ZnCu₂Ni (space group P4/mmm), neutral Ni vacancy, Ni-rich conditions / r²SCAN / formation energy of the unrelaxed defect: 1.19 eV / change in net magnetic moment: 0.0 Bohr magnetons
La₄O₄Se₃ (space group Amm2), neutral Se vacancy, Wyckoff position 4c at (0.35, 0, 0.36), Se-rich limit / r²SCAN / formation energy of the unrelaxed defect: 1.69 eV / change in net magnetic moment: 0.0 Bohr magnetons
Ti2Rh (space group I4/mmm), neutral Ti vacancy, Ti-rich / r²SCAN (remark: ends as Rh on Ti's site beside a vacancy of Rh) / formation energy of the unrelaxed defect: 3.67 eV / change in net magnetic moment: 0.0 Bohr magnetons
Pd₇Se₄ (space group P2₁2₁2), neutral Pd vacancy, 2a position, fractional coordinates 0, 0, 0.18, palladium-rich environment / r²SCAN / formation energy of the unrelaxed defect: 0.53 eV / change in net magnetic moment: 0.0 Bohr magnetons
Ga₂CoS₄ (space group I4̄), neutral Co vacancy, Co-rich conditions / r²SCAN / formation energy of the unrelaxed defect: 3.45 eV / change in net magnetic moment: 3.2 Bohr magnetons
ZnYAsO (space group P4/nmm), neutral Y vacancy, Y-rich conditions / r²SCAN / formation energy of the unrelaxed defect: 9.64 eV
L12 Fe3Pt (space group Pm-3m), neutral Fe vacancy, Fe-rich / r²SCAN / formation energy of the unrelaxed defect: 1.53 eV
AlB2-type TiB₂ (space group P6/mmm), neutral B vacancy, B-rich conditions / r²SCAN / formation energy of the unrelaxed defect: 3.49 eV / change in net magnetic moment: 0.0 Bohr magnetons
Fe₄YSi₂ (space group Pnnm), neutral Fe vacancy, 4g position, fractional coordinates 0.44, 0.15, 0, Fe-rich chemical potential / r²SCAN / formation energy of the unrelaxed defect: 1.76 eV / change in net magnetic moment: -1.6 Bohr magnetons
AgCuGa2O4 (space group P-6m2), neutral O vacancy, site 2g at 0 0 0.18, O-rich / r²SCAN / formation energy of the unrelaxed defect: 4.69 eV / change in net magnetic moment: 0.0 Bohr magnetons
Ga2GeO4 (space group Ama2), neutral O vacancy, site 4a at 0 0 0.11, O-rich / r²SCAN / formation energy of the unrelaxed defect: 4.47 eV / change in net magnetic moment: 0.0 Bohr magnetons
Bi₂O₂S (space group Pnnm), neutral O vacancy, O-rich conditions / r²SCAN / formation energy of the unrelaxed defect: 3.70 eV / change in net magnetic moment: 0.0 Bohr magnetons